DFT results

Task: estimate the Boltzmann equation in r²SCAN result for PdGeF6 (R-3).
Answer: fractional contribution of intermode tunnelling to κph at T = 300 K from the phonon Boltzmann equation in r2SCAN 3.37 % and mean ratio of phonon line width to phonon frequency at 300 K (DFT-BTE, r2SCAN) 2.35 %

Q: What does Boltzmann equation in r²SCAN+rVV10 give for BeSnSb2 (I-42d)?
A: The fractional contribution of intermode tunnelling to κph at T = 300 K from the phonon Boltzmann equation in r2SCAN is 0.43 %, the ratio of κL in the most conductive direction to that in the least conductive at 300 K (Boltzmann transport, r²SCAN) is 1.15, the κ_lat along the lowest-conductivity axis (T = 300 K, BTE, r²SCAN) is 18.27 W m⁻¹ K⁻¹, the mean ratio of phonon line width to phonon frequency at 300 K (DFT-BTE, r2SCAN) is 0.45 % and the κl,avg (300 K, phonon BTE, r2SCAN) is 20.07 W m⁻¹ K⁻¹.

Q: What does Boltzmann equation in r²SCAN give for Fe2TiSi (Fm-3m)?
A: The fractional contribution of intermode tunnelling to κph at T = 300 K from the phonon Boltzmann equation in r2SCAN is 0.00 %, the ratio of κL in the most conductive direction to that in the least conductive at 300 K (Boltzmann transport, r²SCAN) is 1.00, the κ_lat along the lowest-conductivity axis (T = 300 K, BTE, r²SCAN) is 78.45 W m⁻¹ K⁻¹, the mean ratio of phonon line width to phonon frequency at 300 K (DFT-BTE, r2SCAN) is 0.10 % and the Tr(κL)/3 (r2SCAN, T = 300 K) is 78.45 W m⁻¹ K⁻¹.

Task: estimate the Boltzmann equation in r²SCAN result for BaThN2 (P63/mmc).
Answer: fractional contribution of intermode tunnelling to κph at T = 300 K from the phonon Boltzmann equation in r2SCAN 6.00 %, ratio of κL in the most conductive direction to that in the least conductive at 300 K (Boltzmann transport, r²SCAN) 1.23, κ_lat along the lowest-conductivity axis (T = 300 K, BTE, r²SCAN) 3.86 W m⁻¹ K⁻¹, mean fractional phonon linewidth ⟨Γ/ω⟩ at T = 300 K from r²SCAN 4.2 % and Tr(κL)/3 (r2SCAN, T = 300 K) 4.44 W m⁻¹ K⁻¹

Q: What does Boltzmann equation in r²SCAN+rVV10 give for AgCuAl2Te4 (I-4)?
A: The fractional contribution of intermode tunnelling to κph at T = 300 K from the phonon Boltzmann equation in r2SCAN is 2.00 %, the r2SCAN+rVV10 anisotropy ratio (max/min) of the lattice thermal conductivity at 300 K is 1.2, the smallest principal value of the lattice thermal conductivity tensor at 300 K from r²SCAN with van der Waals interactions is 3.40 W m⁻¹ K⁻¹, the average frequency-normalised phonon broadening at 300 K from r2SCAN including dispersion interactions is 1.6 % and the κl,avg (300 K, phonon BTE, r2SCAN) is 3.92 W m⁻¹ K⁻¹.